{"compound": "1:2 ordered perovskite barium calcium tantalate", "method": "r2SCAN", "ν of the strongest IR band [cm-1]": 175, "intensity of the strongest IR band [km/mol]": 4013, "sum of IR intensities [km/mol]": 16547, "highest longitudinal-optic (LO) polar mode frequency [cm-1]": 836}